{"compound": "Sc3AlO6", "space_group": "R3", "method": "GGA-PBEsol", "remark": "doubtful", "hole mass (harmonic mean over directions) [m_e]": 1.287}
{"compound": "InAl2P2As", "space_group": "I-4m2", "method": "PBEsol+D3", "hole mass (harmonic mean over directions) [m_e]": 0.241}
{"compound": "InGaO3", "space_group": "R-3", "system": "at 4 GPa", "method": "GGA-PBEsol", "remark": "doubtful", "hole mass (harmonic mean over directions) [m_e]": 1.701}
{"compound": "KLiO", "space_group": "I4/mmm", "method": "r2SCAN+D3(BJ)-ATM+SOC", "remark": "doubtful", "hole mass (harmonic mean over directions) [m_e]": 3.824}
{"compound": "rock-salt BaS", "space_group": "Fm-3m", "system": "-1% biaxial strain in the (001) plane", "method": "r2SCAN+D3(BJ)", "hole mass (harmonic mean over directions) [m_e]": 0.582, "energy relative to the unstrained cell [meV/atom]": 2.862, "mean in-plane stress, positive in tension [GPa]": -1.260}
{"compound": "zinc-blende BeSe", "space_group": "F-43m", "method": "GGA-PBE", "hole mass (harmonic mean over directions) [m_e]": 0.344}
{"compound": "half-Heusler TiNiSn", "system": "at 7.5 GPa", "method": "r²SCAN", "hole mass (harmonic mean over directions) [m_e]": 0.850}
{"compound": "zinc-blende Si0.5Ge0.5", "system": "-1.5% biaxial strain in the (001) plane", "method": "GGA-PBE", "hole mass (harmonic mean over directions) [m_e]": 0.137, "energy relative to the unstrained cell [meV/atom]": 4.641, "mean in-plane stress, positive in tension [GPa]": -2.263}
{"compound": "GeZr2O6", "space_group": "C222", "method": "DFT-LDA", "remark": "doubtful", "hole mass (harmonic mean over directions) [m_e]": 3.087}
{"compound": "B3 ZnO", "system": "+2.4% uniaxial strain along [110]", "method": "r²SCAN", "hole mass (harmonic mean over directions) [m_e]": 0.485, "energy relative to the unstrained cell [meV/atom]": 2.339, "uniaxial stress, positive in tension [GPa]": 2.521, "measured": "unstrained ZnO (wurtzite, P63mc): hole mass 0.59 m_e"}
{"compound": "Ga5C3N", "space_group": "P63mc", "method": "GGA-PBEsol", "hole mass (harmonic mean over directions) [m_e]": 0.434}
{"compound": "double perovskite Na2LiAlH6", "system": "+2% uniaxial strain along [110]", "method": "GGA-PBE", "remark": "doubtful", "hole mass (harmonic mean over directions) [m_e]": 0.638}
{"compound": "zinc-blende CdS", "space_group": "F-43m", "system": "-3.6% biaxial strain in the (001) plane, other dimensions held", "method": "GGA-PBE", "hole mass (harmonic mean over directions) [m_e]": 0.298, "energy relative to the unstrained cell [meV/atom]": 26.74, "mean in-plane stress, positive in tension [GPa]": -4.795, "measured": "unstrained CdS (wurtzite, zincblende): hole mass 0.8 m_e (300 K)"}
{"compound": "rock-salt CaO", "space_group": "Fm-3m", "method": "DFT-LDA", "hole mass (harmonic mean over directions) [m_e]": 0.815}
{"compound": "HfSiC2", "space_group": "P3m1", "system": "-1.6% uniaxial strain along [1-100]", "method": "GGA-PBE", "hole mass (harmonic mean over directions) [m_e]": 0.696, "energy relative to the unstrained cell [meV/atom]": 2.273, "uniaxial stress, positive in tension [GPa]": -3.391}
{"compound": "Li2O", "space_group": "Fm-3m", "system": "at 4.5 GPa", "method": "r²SCAN", "remark": "doubtful", "hole mass (harmonic mean over directions) [m_e]": 1.414}
{"compound": "cristobalite-type BPO4", "method": "PW91", "remark": "doubtful", "hole mass (harmonic mean over directions) [m_e]": 3.753}
{"compound": "rutile-type CaBr2", "space_group": "P42/mnm", "system": "+1% uniaxial strain along [110]", "method": "rSCAN", "hole mass (harmonic mean over directions) [m_e]": 1.617}
{"compound": "ordered InGa0.5Al0.5O3", "space_group": "P-6m2", "method": "GGA-PBEsol", "remark": "doubtful", "hole mass (harmonic mean over directions) [m_e]": 1.775}
{"compound": "AuCu3O2", "space_group": "R-3m", "system": "at 2.5 GPa", "method": "GGA-PBEsol", "hole mass (harmonic mean over directions) [m_e]": 1.392}
{"compound": "layered LiCoO2", "method": "DFT-LDA", "hole mass (harmonic mean over directions) [m_e]": 3.855}
{"compound": "ordered Mg0.2Zn0.8S", "space_group": "R3m", "method": "DFT-LDA", "hole mass (harmonic mean over directions) [m_e]": 0.430}
{"compound": "GaB3P4", "space_group": "P-43m", "method": "GGA-PBE", "hole mass (harmonic mean over directions) [m_e]": 0.245}
{"compound": "LaLuV2O8", "space_group": "I-4m2", "method": "GGA-PBEsol", "remark": "doubtful", "hole mass (harmonic mean over directions) [m_e]": 1.575}
{"compound": "B1 CaS", "system": "-2% uniaxial strain along [001]", "method": "PBE+D4", "hole mass (harmonic mean over directions) [m_e]": 0.488, "energy relative to the unstrained cell [meV/atom]": 4.165, "uniaxial stress, positive in tension [GPa]": -2.967}
{"compound": "ordered NaInSe0.5S1.5", "space_group": "Cm", "method": "DFT-LDA", "hole mass (harmonic mean over directions) [m_e]": 0.734, "energy of mixing from NaInS2 and NaInSe2 in the R-3m structure [meV/atom]": 6.276}
{"compound": "6H-SiC", "space_group": "P63mc", "system": "+1.5% uniaxial strain along [0001]", "method": "GFN1-xTB (tight binding)", "hole mass (harmonic mean over directions) [m_e]": 1.002, "energy relative to the unstrained cell [meV/atom]": 3.283, "uniaxial stress, positive in tension [GPa]": 6.183, "measured": "SiC (6H, P63mc): hole mass 1 m_e (p-type, Hall measurements)"}
{"compound": "fluorite CdF2", "space_group": "Fm-3m", "method": "r²SCAN", "hole mass (harmonic mean over directions) [m_e]": 2.721}
{"compound": "MgGeN2", "space_group": "R-3m", "method": "GGA-PBE", "hole mass (harmonic mean over directions) [m_e]": 0.689}
{"compound": "ordered Sn0.25Si0.75O2", "space_group": "P3m1", "method": "DFT-LDA", "remark": "doubtful", "hole mass (harmonic mean over directions) [m_e]": 2.132}
{"compound": "wurtzite MgO", "space_group": "P63mc", "system": "on the lattice of ZnO", "method": "DFT-LDA", "hole mass (harmonic mean over directions) [m_e]": 1.065}
{"compound": "ordered In0.5Ga0.5AlO3", "space_group": "Cm", "system": "+1.5% biaxial strain in the (010) plane", "method": "DFT-LDA", "remark": "doubtful", "hole mass (harmonic mean over directions) [m_e]": 2.977}